First-principles data

1. O3-NaCoO2: r2SCAN+U volume of the conventional unit cell (hexagonal axes) 111.6 Å³, number of atoms in the cell 12, volume per atom 9.300 Å³
2. Ba16GeO17 [P21/m]: r2SCAN+rVV10 volume of the conventional unit cell (Z = 2) 1418 Å³
3. Cd2HgSe3 [Cmc21]: Stillinger-Weber (force field) volume of the conventional unit cell 668.1 Å³, number of formula units Z 4
4. Ni5Li4Ga [P4/m]: PBE volume of the conventional unit cell (Z = 1) 113.9 Å³, volume per atom 11.39 Å³
5. KAuS [Cmcm]: LDA volume of the conventional unit cell (Z = 4) 297.9 Å³
6. ScYSi2O7 [C2]: PBE volume of the conventional unit cell (22 atoms) 273.9 Å³
7. β-GaSe [P63/mmc]: MACE-MPA-0+D3(BJ) (machine-learned potential) volume of the conventional unit cell (Z = 4) 198.7 Å³
8. alpha-Sn: PBE+D3(BJ) volume of the conventional unit cell 287.8 Å³, number of atoms in the cell 8, volume per atom 35.98 Å³
9. V2S [P4/nmm]: HSE06+D3(BJ) volume of the conventional unit cell (6 atoms) 75.54 Å³, volume per atom 12.59 Å³
10. VSe [P63/mmc]: PBE (remark: not the ground state) volume of the conventional unit cell 71.36 Å³, number of formula units Z 2
11. TiSnS4 [Imma]: PBEsol volume of the conventional unit cell 508.5 Å³, number of atoms in the cell 24
12. spinel Mg2SiO4: MACE-MPA-0+D3(BJ) (machine-learned potential) volume of the conventional unit cell (56 atoms) 533.6 Å³
13. Cd3ZnS2Se2 [R3m]: Stillinger-Weber (force field) volume of the conventional unit cell (hexagonal axes, 24 atoms) 593.4 Å³, volume per atom 24.72 Å³
14. SrGa2As2O7 [R32]: HSE06+D3 volume of the conventional unit cell (hexagonal axes) 570.2 Å³, number of formula units Z 3, volume per atom 15.84 Å³
15. KGeP [R3m]: PET-OMat-S (machine-learned potential) volume of the conventional unit cell (hexagonal axes) 234.1 Å³, number of formula units Z 3, volume per atom 26.01 Å³
16. La2Ir2Cu [Immm]: PBEsol volume of the conventional unit cell 207.0 Å³, number of formula units Z 2, volume per atom 20.70 Å³
17. In2Ga2S3Se [R3m]: r2SCAN+D3(BJ) volume of the conventional unit cell (hexagonal axes, 24 atoms) 593.8 Å³
18. B2 TaRu [Pm-3m]: PBEsol volume of the conventional unit cell (2 atoms) 31.00 Å³, volume per atom 15.50 Å³
19. Na3SbTe4 [I-43m]: r²SCAN volume of the conventional unit cell 525.6 Å³, number of atoms in the cell 16, volume per atom 32.85 Å³
20. Ta2CrIr [P4/mmm]: BLYP volume of the conventional unit cell (4 atoms) 64.54 Å³
21. KLa2PaO6 [P63/mmc]: r²SCAN volume of the conventional unit cell (Z = 2) 324.0 Å³, volume per atom 16.20 Å³
22. FeC3O3S [P-1]: r2SCAN+rVV10 volume of the conventional unit cell (32 atoms) 509.4 Å³
23. Pd2B [Pnnm]: r²SCAN volume of the conventional unit cell 76.14 Å³, number of atoms in the cell 6
24. CmS2 [P21/m]: MS1 volume of the conventional unit cell (6 atoms) 122.1 Å³, volume per atom 20.35 Å³